r²SCAN gives Ca5Bi (Cmmm) a reflectivity at 450 nm of 40 %, a reflectivity at 550 nm of 47 %, a reflectivity at 633 nm of 50 % and a reflectivity at 650 nm of 50 %.
r²SCAN gives LaTi2Co2 (I4/mmm) a reflectivity at 450 nm of 58 %, a reflectivity at 550 nm of 58 %, a reflectivity at 633 nm of 57 % and a reflectivity at 650 nm of 57 %.
r²SCAN+rVV10 predicts that the europium ruthenium boride EuRuB (P4/nmm) has a reflectivity at 450 nm of 35 %, a reflectivity at 550 nm of 33 %, a reflectivity at 633 nm of 29 % and a reflectivity at 650 nm of 30 %.
r²SCAN gives intermetallic La2RhGa10 (I4/mmm) a reflectivity at 450 nm of 58 %, a reflectivity at 550 nm of 61 %, a reflectivity at 633 nm of 62 % and a reflectivity at 650 nm of 62 %.
r²SCAN gives intermetallic La2Pt3AlSn4 (P-4m2) a reflectivity at 450 nm of 50 %, a reflectivity at 550 nm of 50 %, a reflectivity at 633 nm of 49 % and a reflectivity at 650 nm of 49 %.
r²SCAN gives intermetallic ScMgZn10 (Pmmm) a reflectivity at 450 nm of 64 %, a reflectivity at 550 nm of 60 %, a reflectivity at 633 nm of 59 % and a reflectivity at 650 nm of 59 %.
r²SCAN gives intermetallic MnRhPt2 (P4/mmm) a reflectivity at 450 nm of 63 %, a reflectivity at 550 nm of 64 %, a reflectivity at 633 nm of 63 % and a reflectivity at 650 nm of 64 %.
r²SCAN predicts that the erbium manganese silicide ErMn2Si2 (I4/mmm) has a reflectivity at 450 nm of 47 %, a reflectivity at 550 nm of 48 %, a reflectivity at 633 nm of 50 % and a reflectivity at 650 nm of 51 %.
r²SCAN predicts that intermetallic Sc2IrGa8 (P4/mmm) has a reflectivity at 450 nm of 60 %, a reflectivity at 550 nm of 62 %, a reflectivity at 633 nm of 61 % and a reflectivity at 650 nm of 61 %.
r²SCAN predicts that intermetallic Hf2Rh3Zn2 (C2/m) has a reflectivity at 450 nm of 42 %, a reflectivity at 550 nm of 49 %, a reflectivity at 633 nm of 51 % and a reflectivity at 650 nm of 51 %.
r²SCAN gives intermetallic PdAg4Zn15 (P4/mmm) a reflectivity at 450 nm of 74 %, a reflectivity at 550 nm of 76 %, a reflectivity at 633 nm of 78 % and a reflectivity at 650 nm of 78 %.
r²SCAN+rVV10 gives AuY6Te3Se2 (C2/m) a reflectivity at 450 nm of 24 %, a reflectivity at 550 nm of 30 %, a reflectivity at 633 nm of 37 % and a reflectivity at 650 nm of 38 %.
r²SCAN predicts that intermetallic La2YAl3 (Cmmm) has a reflectivity at 450 nm of 63 %, a reflectivity at 550 nm of 58 %, a reflectivity at 633 nm of 65 % and a reflectivity at 650 nm of 65 %.
r²SCAN predicts that intermetallic BaAlSn3 (Cmcm) has a reflectivity at 450 nm of 60 %, a reflectivity at 550 nm of 59 %, a reflectivity at 633 nm of 60 % and a reflectivity at 650 nm of 60 %.
r²SCAN predicts that the zirconium platinum phosphide ZrPt5P (P4/mmm) has a reflectivity at 450 nm of 57 %, a reflectivity at 550 nm of 54 %, a reflectivity at 633 nm of 55 % and a reflectivity at 650 nm of 55 %.
r²SCAN gives intermetallic Hf4Ru5Sn (P4/mmm) a reflectivity at 450 nm of 48 %, a reflectivity at 550 nm of 46 %, a reflectivity at 633 nm of 50 % and a reflectivity at 650 nm of 50 %.